Calculated properties

compound & symmetry & case & functional & remark & result \\
\hline
Ir$_2$InB$_2$ & I4/mmm & - & DFT (r2SCAN) & - & first-neighbor distance r(B–B) 2.08 angstrom; Ir–B nearest-neighbor distance 2.14 angstrom; first-neighbor distance r(In–In) 2.95 angstrom \\
Cu$_2$FeInS$_4$ & I-42m & T = 300 K & DFT (r2SCAN) & - & 50% thermal conductivity accumulation frequency at 100 nm grain size 51 cm^-1; 90% thermal conductivity accumulation frequency at 100 nm grain size 99 cm^-1 \\
ThTe$_2$Cl$_2$ & C2/m & - & r²SCAN+rVV10 & - & spectral extent of optical hyperbolicity 0.53 eV; ⟨ε$_2$^inter⟩ (800–2500 nm) 6.8 \\
CuMn$_2$InSe$_4$ & I-42m & - & r²SCAN+rVV10 and HSE06 & - & highest thickness-shear piezoelectric coupling K² 0.8 %; max. e31,f (clamped film) 0.14 C/m2; max. energy harvesting FoM 0.25 GPa \\
Ca$_2$BeGe$_2$O$_7$ & P-42$_1$m & - & DFT (r2SCAN) & - & E$_{form}$ -2.61 eV/atom \\
C$_8$H$_{13}$N$_3$O$_5$ & P2$_1$ & - & r²SCAN+rVV10 & - & elastic stiffness constant C$_{11}$ 15.4 GPa; elastic stiffness constant C$_{12}$ 12.6 GPa; elastic stiffness constant C$_{13}$ 3.4 GPa; elastic stiffness constant C$_{22}$ 34.4 GPa; elastic stiffness constant C$_{23}$ 8.9 GPa; elastic stiffness constant C$_{33}$ 24.5 GPa \\
Cu18Sc17TiO36 & P-3m1 & - & r²SCANh & the magnetic order is undecided & maximum magnetic moment on an individual atom 0.71 μ_B; spontaneous magnetization 0.01 T \\
MgZnSeS & R3m & (11-20) surface, ending in MgZnSeS over MgZnSeS & DFT (r2SCAN) & - & E$_{surf}$ 0.55 J m-2 \\
SrAl$_2$Ge$_2$O$_8$ & P-3 & - & rigid-ion Morse (force field) & - & elastic stiffness constant C$_{44}$ 30.63 GPa; Poisson's ratio (Voigt–Reuss–Hill average) 0.299; longitudinal sound velocity v$_l$ (polycrystalline) 5.918 km s⁻¹; shear sound speed (polycrystalline) 3.171 km s⁻¹; Θ$_D$ (elastic) 433.5 K \\
wurtzite-stannite MgCu$_2$SiSe$_4$ & - & +1.2% uniaxial strain parallel to [010] & DFT (PBEsol) & doubtful & relative permittivity ε$_r$ (electronic contribution, averaged over directions) 8.413; polarization-averaged long-wavelength refractive index 2.901 \\
Al$_3$Ga$_2$N$_4$As & R3m & - & DFT (PBEsol) & - & E$_{form}$ -0.83 eV/atom \\
BiMgSe$_2$ & R-3m & - & r²SCAN+rVV10 & - & magnetization M 0.00 Bohr magnetons per atom \\